First-principles data

Q: What does r2SCAN give for Zr2AsPo2 in R-3m?
A: The 300 K resistivity of 8-nm-wide square nanowires calculated with the r²SCAN functional is 55.8 μΩ·cm.

Task: estimate the PBEsol result for monoclinic lead metagermanate (PbGeO₃) in C2/m, no. 12.
Answer: total (electronic + ionic) dielectric constant 17.4

Q: What does vdW-DF-cx give for rhombohedral Cs₄Ag₃Cl₃ in R3̄m, no. 166?
A: The calculated density is 4.31 g cm⁻³ and the D(E_F) is 0.16 per eV per atom.

Task: estimate the MACE-MPA-0 (machine-learned potential) result for trigonal In₂ScN₃ in P3̄m1, no. 164.
Answer: bulk modulus B 163 GPa